First-principles data

Within GGA-PBEsol, oxygen-site chlorine (site 1 of 6) in CdHg2SeO6 [#2] (sublattice concentration 1/24) is found to have a theoretical HOMO-LUMO gap of 0.302 eV. Within r²SCAN, the strontium ruthenium oxide SrRuO3 [#11] (calculated at 600 K) is found to have a phononic part of the thermal conductivity of 4.0 W/mK, an isotopically pure lattice thermal conductivity of 4.0 W/mK, a lattice thermal conductivity at a grain size of 100 nm of 3.2 W/mK, a lattice heat diffusivity of 1.3 mm²/s, a CV of 2.96 MJ/(m³ K) and a heat-capacity-weighted anharmonic linewidth (% of frequency) of 3.2. Within r²SCAN+rVV10, C20H36N2O4 [#2] is found to have a hull distance of 97 meV per atom, a cohesion energy of 4.45 eV/atom and a ρ of 1.22 g/cm³. Within r²SCAN, intermetallic Cr2NiRu [#139] is found to have an E_form of 0.08 eV/atom.